Task: estimate the PBEsol result for AgAu2CoSn4 (P2/m).
Answer: volume of the unit cell 165.1 Å³ and number of atoms in the cell 8

Q: What does r2SCAN give for CaN4Na4W (Cm)?
A: The volume of the unit cell (Z = 2) is 334.8 Å³.

Q: What does GFN1-xTB (tight binding) give for diamond-cubic germanium (Fd-3m)?
A: The volume of the unit cell (8 atoms) is 195.0 Å³.

Task: estimate the r²SCAN-L result for Al9Ta2Ti (Fmmm).
Answer: volume of the unit cell 745.6 Å³ and number of formula units Z 4

Q: What does PBEsol give for AgBa2Bi2LiS2Se4 (Amm2)?
A: The volume of the unit cell is 613.1 Å³, the number of formula units Z is 2 and the volume per atom is 25.55 Å³.

Task: estimate the r²SCAN+D3 result for 1T-titanium(IV) telluride (P-3m1).
Answer: volume of the unit cell (Z = 1) 81.12 Å³

Q: What does HSE06 give for Y2Ge2O7 (C2/m)?
A: The volume of the unit cell (Z = 2) is 309.8 Å³ and the volume per atom is 14.08 Å³.

Q: What does r2SCAN give for Pd4Pt (I4/m)?
A: The volume of the unit cell (Z = 2) is 150.2 Å³.

Task: estimate the PBE result for Ag3Al (Fm-3m).
Answer: volume of the unit cell (Z = 4) 274.8 Å³ and volume per atom 17.18 Å³

Q: What does PBE give for B2IrNb2 (Pnnm)?
A: The volume of the unit cell is 241.2 Å³, the number of atoms in the cell is 20 and the volume per atom is 12.06 Å³.

Task: estimate the PBEsol result for CsKPb2Tl2 (P4mm).
Answer: volume of the unit cell (6 atoms) 229.8 Å³

Task: estimate the r2SCAN result for Na2CrO4 (sodium chromate(VI)) (P-3m1).
Answer: volume of the unit cell (14 atoms) 190.8 Å³

Q: What does AM05 give for Ag4Bi3InSb4 (Pm)?
A: The volume of the unit cell (12 atoms) is 289.2 Å³ and the volume per atom is 24.10 Å³.

Q: What does PBEsol give for InO (indium(II) oxide) (R-3m)?
A: The volume of the unit cell (hexagonal axes, 12 atoms) is 183.1 Å³.

Q: What does PBEsol give for CrC (Fm-3m)?
A: The volume of the unit cell is 65.84 Å³ and the number of atoms in the cell is 8.

Q: What does r²SCAN+U give for Li4MnO6Zn (C2)?
A: The volume of the unit cell (Z = 2) is 204.5 Å³ and the volume per atom is 8.520 Å³.